Compound	Space group	Case	Method	Result
ErMoO4F	P21/c	at 600 K	r2SCAN	heat-carrier mean free path (median) 9.9 nm; median velocity of the phonons responsible for heat conduction 2.4 km/s; τ_median of heat-conducting phonons 3.8 ps
Cs2SrUSe4	#10	-	r2SCAN+rVV10	formation energy -1.8 eV atom⁻¹